Calculated properties

According to GGA-PBEsol, Ag4Sc5Si [P4/mmm, #123] has a min. optical phonon freq. at Γ (imag. as negative) of 39.32 1/cm.
At the r²SCAN level, PtNiMnV [Pmmm, #47] shows a modulus of the V atomic spin moment with SO coupling of 1.82 μ_B, a modulus of the Mn atomic spin moment with SO coupling of 3.43 μ_B, a modulus of the Ni atomic spin moment with SO coupling of 0.39 μ_B and a total ms (with SOC) of 1.82 μB per formula unit.
According to HSE06 with spin–orbit coupling, conduction-band electrons in InYSeS [P-6m2, #187] has a highest power factor normalised by the relaxation time at 300 K of 13 ×10¹⁰ W/(m K² s), a highest power factor normalised by the relaxation time at 600 K of 28 ×10¹⁰ W/(m K² s) and a highest power factor normalised by the relaxation time at 900 K of 43 ×10¹⁰ W/(m K² s).
At the r²SCAN+rVV10 level, TlF5 [Cm, #8] shows a mh* (∥ b) of 5.0 m_0 and a m* of holes at 14° from the normal to (100) of 28 m_0.
At the r²SCAN shifted to the HSE06 gap level, InBeF3 [Pnma, #62] shows a refractive index n along [100] at λ = 589 nm of 1.99, a refractive index along the b axis at 589 nm of 1.76 and a refractive index along the c axis at 589 nm of 2.14.
At the r²SCAN with HSE06 band edges level, antisite Ge on the At sublattice (GeAt) in GeAt4O12 [P-1, #2] (2i site at (0.01, 0.72, 0.33), in equilibrium with the host's decomposition products) shows a defect formation enthalpy with the Fermi energy at midgap of 1.91 eV.
At the PBEsol+SOC level, ζ′-SnAu5 shows a density of states N(E) averaged over approximately EF ± 0.4 eV of 0.291 states/eV per atom.
At the r²SCAN with spin–orbit coupling level, conduction-band electrons in SrGeV2O8 [C2/c, #15] shows a Seebeck coefficient at 900 K and a carrier concentration of 1e+18 cm⁻³ of -804 μV K⁻¹, a Seebeck coefficient at 900 K and a carrier concentration of 1e+19 cm⁻³ of -605 μV K⁻¹, a Seebeck coefficient at 900 K and a carrier concentration of 1e+20 cm⁻³ of -406 μV K⁻¹ and a Seebeck coefficient at 900 K and a carrier concentration of 1e+21 cm⁻³ of -204 μV K⁻¹.
According to r²SCAN, NaLi6IrO6 [C2/m] has a cell volume per atom of 9.2 Å³/atom.
According to r²SCAN+rVV10, the SnZnAg2Te3S(0 0 1) surface [Cm, #8] (terminated by half a plane of Ag over 2 Te and, on the other side, terminated by half a plane of Ag over Te) has a mean specific surface energy of 0.40 J m-2 and a mean surface stress (fxx + fyy)/2 (tension positive) of -0.1 N/m.
At the r²SCAN level, TiSc3 [Pmm2, #25] shows a Vzz at the Ti nucleus of -1.72 ×10²¹ V/m², a Ti-site field-gradient asymmetry parameter of 0.68, an unsigned quadrupole coupling constant (QCC) of Ti of 10.3 MHz and a highest-frequency Ti NQR line of 2.10 MHz.
According to r²SCAN, ZrTlCsF6 [P312, #149] has an E_above_hull of 51 meV atom⁻¹, a cohesive energy of the solid of 4.90 eV/atom, a mass density of 4.21 g/cm3 and a SOC-corrected formation energy of -3.354 eV/atom.
At the r²SCAN level, In3AuBa3Ge2 [P-62m, #189] shows a Vzz at the Ba nucleus of 4.55 ×10²¹ V/m², a Ba-site field-gradient asymmetry parameter of 0.10, an unsigned quadrupole coupling constant (QCC) of Ba of 25.9 MHz, a highest-frequency Ba NQR line of 13.0 MHz, a Vzz at the In nucleus of -5.56 ×10²¹ V/m² and an In-site field-gradient asymmetry parameter of 0.25.
According to r²SCAN, Bi4Rh6Sr [P-6m2, #187] has a ħω_p of 2.85 eV, an RMS Fermi velocity of 3.55 ×10⁵ m/s, a figure of merit ρ0λ of 23.3 ×10⁻¹⁶ Ω m², a minimum plasma frequency of 2.73 eV, a highest plasma frequency ωp in any direction of 3.07 eV and a ρ0λ along the best axis of 21.5 ×10⁻¹⁶ Ω m².
According to r²SCAN, ZnCd2AgF8 [P-1, #2] has an E_above_hull of 47 meV atom⁻¹, a cohesive energy of the solid of 3.31 eV/atom and a mass density of 5.42 g/cm3.
According to GGA-PBEsol, Zn3HgSeTe3 [R3m, #160] has an incompressibility of 50 GPa.
According to HSE, (NO2)BiF6 [Cmmm] has a calculated bandgap energy of 5.07 eV.
According to r²SCAN with HSE06 band edges, RuSb/AlGaN2(0001) (remark: this method failed its lab check) has an n-SBH of 0.72 eV and a p-SBH of 3.47 eV.
At the DFT-LDA level, the Zr2N2O(1 0 1) surface [I4/mmm, #139] (t_film = 11.3 Å) shows a surface IP of 5.24 eV.
At the r²SCAN level, ordered Hf0.5Zr0.5Rh3 [P4/mmm, #123] shows a Vzz at the Hf nucleus of 0.84 ×10²¹ V/m², a Hf-site field-gradient asymmetry parameter of 0.00, an unsigned quadrupole coupling constant (QCC) of Hf of 68.8 MHz, a highest-frequency Hf NQR line of 14.7 MHz, a Vzz at the Zr nucleus of -0.56 ×10²¹ V/m² and a Zr-site field-gradient asymmetry parameter of 0.00.
At the r²SCAN+rVV10 level, VSbSe4 [C2/m] shows a monolayer IP of 5.93 eV, a χ (monolayer) of 5.43 eV, a vertical distance between the top and bottom atoms of a layer of 3.08 angstrom, a basal spacing of the crystal of 6.10 angstrom and a shortest interlayer contact of 3.67 angstrom.
At the r²SCAN+rVV10 with HSE06 band edges level, a FeNi3(110) (Pm-3m) contact on HfO2(10-1) (P21/c) (remark: this method failed a lab check: a barrier's change between two metals on one substrate) shows an n-SBH of 2.23 eV and a p-SBH of 3.44 eV.
According to r²SCAN, Cu3V [Pm-3m, #221] has a magnetic moment of 0.83 Bohr magnetons per atom.
According to r²SCAN+rVV10, C4H8N2O2 [Pbca] has a Bader volume averaged over C sites of 6.9 Å³, a Bader volume averaged over H sites of 5.1 Å³, a Bader volume averaged over O sites of 17.4 Å³ and a Bader volume averaged over N sites of 13.2 Å³.